Calculated properties

[r2SCAN+rVV10] rhombohedral Cs2TlCl3 (space group No. 167): band centre from the valence band top (filled shells, Cl 3p) = -1.53 eV
[r²SCAN] tetragonal Zn8AlSi7Sb16(102) (space group No. 82): surface energy = 0.66 J/m²